## CaPb(BO3)2 in R-3
DFT (r2SCAN) results
shear modulus μ: 54 GPa
tensile modulus: 139 GPa